tetragonal Ca<sub>4</sub>CdO<sub>5</sub> (I4/mmm, #139), Na-on-Ca substitution (Na<sub>Ca</sub>) | r²SCAN, against HSE06's band edges | dopant acceptor level above the VBM 0.51 eV | deepest defect level measured from the nearest band edge 0.51 eV
Cd2ZnBeS4 (I-4), Na on Cd's site | r²SCAN+rVV10, against HSE06's band edges | dopant acceptor level above the VBM 0.47 eV | deepest defect level measured from the nearest band edge 0.47 eV